Cs8K8Pb15AuCl48 (P1) / r²SCAN+rVV10 / cell volume (80 atoms): 2613 Å³
ZnSiPAs (I212121) / PBEsol / cell volume: 319.1 Å³ / number of atoms in the cell: 16